{"formula": "Ga2SeTe3Zn", "sg": "P1, No. 1", "case": "holes", "xc": "HSE06 with spin–orbit coupling", "Seebeck coefficient at 900 K (doping 1e+18 per cm³) [μV/K]": 618, "Seebeck coefficient at 900 K (doping 1e+19 per cm³) [μV/K]": 422, "Seebeck coefficient at 900 K (doping 1e+20 per cm³) [μV/K]": 242, "Seebeck coefficient at 900 K (doping 1e+21 per cm³) [μV/K]": 107}
{"formula": "Ca2Nb2O7", "sg": "P21", "case": "electrons", "xc": "HSE06 with spin–orbit coupling", "Seebeck coefficient at 900 K (doping 1e+18 per cm³) [μV/K]": -722, "Seebeck coefficient at 900 K (doping 1e+19 per cm³) [μV/K]": -524, "Seebeck coefficient at 900 K (doping 1e+20 per cm³) [μV/K]": -328, "Seebeck coefficient at 900 K (doping 1e+21 per cm³) [μV/K]": -144}
{"formula": "AsGaSr", "sg": "Pnma, No. 62", "case": "holes", "xc": "r2SCAN with spin–orbit coupling", "remark": "The undoped crystal's own electrons and holes change the coefficient by 10 μV/K or more up to 10²⁰ per cm³ at 300 K, up to 10²⁰ at 600 K and up to 10²⁰ at 900 K, and the second set's often at heavier doping and lower temperature too. Those values hang on the overlap, and on giving electrons and holes the same relaxation time. r2SCAN can close a real gap. HSE06 gives these bands no gap", "Seebeck coefficient at 900 K (doping 1e+18 per cm³) [μV/K]": 7, "Seebeck coefficient at 900 K (doping 1e+19 per cm³) [μV/K]": 10, "Seebeck coefficient at 900 K (doping 1e+20 per cm³) [μV/K]": 37, "Seebeck coefficient at 900 K (doping 1e+21 per cm³) [μV/K]": 43}
{"formula": "double perovskite Cl6Cs2NaSm", "case": "holes", "xc": "HSE06 hybrid DFT", "Seebeck coefficient at 900 K (doping 1e+18 per cm³) [μV/K]": 839, "Seebeck coefficient at 900 K (doping 1e+19 per cm³) [μV/K]": 640, "Seebeck coefficient at 900 K (doping 1e+20 per cm³) [μV/K]": 442, "Seebeck coefficient at 900 K (doping 1e+21 per cm³) [μV/K]": 245}
{"formula": "CuGaMg2Se4", "sg": "I-42m, No. 121", "case": "holes", "xc": "HSE06 with spin–orbit coupling", "Seebeck coefficient at 900 K (doping 1e+18 per cm³) [μV/K]": 754, "Seebeck coefficient at 900 K (doping 1e+19 per cm³) [μV/K]": 556, "Seebeck coefficient at 900 K (doping 1e+20 per cm³) [μV/K]": 361, "Seebeck coefficient at 900 K (doping 1e+21 per cm³) [μV/K]": 183}
{"formula": "AlBr4Cs", "sg": "Pnma, No. 62", "case": "holes", "xc": "r2SCAN with spin–orbit coupling", "Seebeck coefficient at 900 K (doping 1e+18 per cm³) [μV/K]": 785, "Seebeck coefficient at 900 K (doping 1e+19 per cm³) [μV/K]": 587, "Seebeck coefficient at 900 K (doping 1e+20 per cm³) [μV/K]": 389, "Seebeck coefficient at 900 K (doping 1e+21 per cm³) [μV/K]": 194}
{"formula": "AsIn3Se3", "sg": "Cm, No. 8", "case": "holes", "xc": "HSE06 with spin–orbit coupling", "Seebeck coefficient at 900 K (doping 1e+18 per cm³) [μV/K]": 513, "Seebeck coefficient at 900 K (doping 1e+19 per cm³) [μV/K]": 475, "Seebeck coefficient at 900 K (doping 1e+20 per cm³) [μV/K]": 278, "Seebeck coefficient at 900 K (doping 1e+21 per cm³) [μV/K]": 81}
{"formula": "Ga7InN8", "sg": "Cm, No. 8", "case": "CB electrons", "xc": "r2SCAN with spin–orbit coupling", "Seebeck coefficient at 900 K (doping 1e+18 per cm³) [μV/K]": -411, "Seebeck coefficient at 900 K (doping 1e+19 per cm³) [μV/K]": -221, "Seebeck coefficient at 900 K (doping 1e+20 per cm³) [μV/K]": -79}
{"formula": "Sc3RhC4", "sg": "C2/m", "case": "holes", "xc": "r2SCAN with spin–orbit coupling", "remark": "The undoped crystal's own electrons and holes change the coefficient by 10 μV/K or more up to 10²¹ per cm³ at 300 K, up to 10²¹ at 600 K and up to 10²¹ at 900 K, and the second set's often at heavier doping and lower temperature too. Those values hang on the overlap, and on giving electrons and holes the same relaxation time. r2SCAN can close a real gap", "Seebeck coefficient at 900 K (doping 1e+18 per cm³) [μV/K]": 20, "Seebeck coefficient at 900 K (doping 1e+19 per cm³) [μV/K]": 20, "Seebeck coefficient at 900 K (doping 1e+20 per cm³) [μV/K]": 22, "Seebeck coefficient at 900 K (doping 1e+21 per cm³) [μV/K]": 37}
{"formula": "Ta3AlC2", "sg": "P63/mmc", "case": "electrons", "xc": "HSE06 with spin–orbit coupling", "Seebeck coefficient at 900 K (doping 1e+18 per cm³) [μV/K]": -17, "Seebeck coefficient at 900 K (doping 1e+19 per cm³) [μV/K]": -19, "Seebeck coefficient at 900 K (doping 1e+20 per cm³) [μV/K]": -36, "Seebeck coefficient at 900 K (doping 1e+21 per cm³) [μV/K]": -88}
{"formula": "Mg2N4SiSn", "sg": "I-42m, No. 121", "case": "CB electrons", "xc": "HSE06 with spin–orbit coupling", "Seebeck coefficient at 900 K (doping 1e+18 per cm³) [μV/K]": -468, "Seebeck coefficient at 900 K (doping 1e+19 per cm³) [μV/K]": -274, "Seebeck coefficient at 900 K (doping 1e+20 per cm³) [μV/K]": -109}
{"formula": "PrBi2O4Br", "sg": "P4/mmm", "case": "electrons", "xc": "r2SCAN with spin–orbit coupling", "Seebeck coefficient at 900 K (doping 1e+18 per cm³) [μV/K]": -498, "Seebeck coefficient at 900 K (doping 1e+19 per cm³) [μV/K]": -302, "Seebeck coefficient at 900 K (doping 1e+20 per cm³) [μV/K]": -130}
{"formula": "AgNO3", "sg": "Pbca", "case": "electrons", "xc": "HSE06 with spin–orbit coupling", "Seebeck coefficient at 900 K (doping 1e+18 per cm³) [μV/K]": -709, "Seebeck coefficient at 900 K (doping 1e+19 per cm³) [μV/K]": -511, "Seebeck coefficient at 900 K (doping 1e+20 per cm³) [μV/K]": -316, "Seebeck coefficient at 900 K (doping 1e+21 per cm³) [μV/K]": -142}
{"formula": "AlLiMo2O8", "sg": "P-1, No. 2", "case": "holes", "xc": "r2SCAN with spin–orbit coupling", "remark": "The holes are so heavy that they may hop rather than move in bands, which the calculation assumes", "Seebeck coefficient at 900 K (doping 1e+18 per cm³) [μV/K]": 888, "Seebeck coefficient at 900 K (doping 1e+19 per cm³) [μV/K]": 690, "Seebeck coefficient at 900 K (doping 1e+20 per cm³) [μV/K]": 492, "Seebeck coefficient at 900 K (doping 1e+21 per cm³) [μV/K]": 293}
{"formula": "P3SbSr6", "sg": "P21/m, No. 11", "case": "CB electrons", "xc": "HSE06 with spin–orbit coupling", "Seebeck coefficient at 900 K (doping 1e+18 per cm³) [μV/K]": -568, "Seebeck coefficient at 900 K (doping 1e+19 per cm³) [μV/K]": -377, "Seebeck coefficient at 900 K (doping 1e+20 per cm³) [μV/K]": -216, "Seebeck coefficient at 900 K (doping 1e+21 per cm³) [μV/K]": -105}
{"formula": "Br4K2Zn", "sg": "P21, No. 4", "case": "CB electrons", "xc": "r2SCAN with spin–orbit coupling", "Seebeck coefficient at 900 K (doping 1e+18 per cm³) [μV/K]": -522, "Seebeck coefficient at 900 K (doping 1e+19 per cm³) [μV/K]": -326, "Seebeck coefficient at 900 K (doping 1e+20 per cm³) [μV/K]": -146}